Task: estimate the DFT-r2SCAN result for Ba2PdZn6Ga (R-3m).
Answer: volume of the conventional unit cell (hexagonal axes) 669.9 Å³, number of formula units Z 3 and volume per atom 22.33 Å³

Q: What does DFT-r2SCAN give for MgCdZnO3 (Cm)?
A: The volume of the conventional unit cell is 315.6 Å³ and the number of formula units Z is 4.

Q: What does optB88-vdW give for SnSe2 (Pa-3)?
A: The volume of the conventional unit cell is 371.6 Å³ and the number of atoms in the cell is 12.

Q: What does vdW-DF-C09 give for 1T-NbSe2?
A: The volume of the conventional unit cell is 64.54 Å³ and the number of formula units Z is 1.